monoclinic VSn2S2Se4 (C2/m), fixed TaSn2S2Se4 cell
functional: PBEsol+DMFT
largest screened d-shell local moment in the paramagnetic phase: 1.265 Bohr magnetons
largest instantaneous d-shell moment m_inst: 2.054 Bohr magnetons
quasiparticle mass enhancement: 2.092

orthorhombic Ta2WVS8 (Imm2)
functional: PBEsol+DMFT
largest screened d-shell local moment in the paramagnetic phase: 0.318 Bohr magnetons
largest instantaneous d-shell moment m_inst: 1.813 Bohr magnetons
quasiparticle mass enhancement: 1.090